Simulation summary

Rb2CeO3 (C2/m) / r²SCAN / mean Bader charge on rubidium atoms: 0.81 e / mean Bader charge on cerium atoms: 2.28 e / mean Bader charge on oxygen atoms: -1.30 e
Mn2PbBr6 (C2/m, #12) / r²SCAN+U+rVV10 / mean Bader charge on lead atoms: 1.17 e / mean Bader charge on manganese atoms: 1.36 e / mean Bader charge on bromine atoms: -0.65 e